Calculated properties

According to HSE06, magnesium at an interstitial site in glassy Si₃₃.₃₃O₆₆.₆₇ (at.%) (remark: this method failed its lab check; a learned potential made the glass; HSE06 spreads holes too much in silica) has a standard deviation over sites of the +2/+1 transition level above the valence band edge of 0.38 eV and a standard deviation over sites of the +1/0 transition level above the valence band edge of 0.25 eV.
According to HSE06, tetragonal ScCuAl₂ (#123) has a lowest optical-branch frequency at the BZ center (negative for an imaginary mode) of 115.4 cm-1.